Calculated properties

| formula | space group | functional | real dielectric function ε$_1$(633 nm) | Im(ε) at 633 nm |
|---|---|---|---|---|
| Ir3PtGa4 | P4/mmm | DFT-r2SCAN | -2.7 | 14 |
| Ca4Ag3Ga | P4/mmm | DFT-r2SCAN | -8.8 | 7.4 |
| TaMoPt$_2$ | No. 123 | DFT-r2SCAN | 3.5 | 34 |
| Mg$_2$Pd$_3$Ga | No. 65 | DFT-r2SCAN | -8.2 | 5.7 |
| ScZr$_2$In | No. 123 | DFT-r2SCAN | -10 | 20 |
| Ca$_2$ZrPt$_3$Ge$_4$ | No. 115 | DFT-r2SCAN | 1.8 | 20 |
| TiNi$_6$Zn | No. 123 | DFT-r2SCAN | -7.1 | 38 |
| Pd$_6$Au$_5$Ga | No. 71 | DFT-r2SCAN | -8.7 | 18 |
| Sr2Au5Al3 | Ibam | DFT-r2SCAN | -14 | 15 |
| CaMgPd2Ga2 | P-3m1 | DFT-r2SCAN | -11 | 11 |
| ordered PtIn$_{0.5}$Ga$_{0.5}$ | No. 11 | DFT-r2SCAN | -2.5 | 14 |
| Ta$_6$Mo | No. 166 | DFT-r2SCAN | -0.57 | 13 |
| LaCo$_2$PN | No. 63 | DFT-r2SCAN | 0.61 | 13 |
| Ag$_2$Zn$_4$Al$_3$ | No. 12 | DFT-r2SCAN | -29 | 33 |
| CaPdZn | No. 12 | DFT-r2SCAN | -11 | 16 |
| SrNi$_2$Ga$_3$ | No. 63 | DFT-r2SCAN | 1.7 | 15 |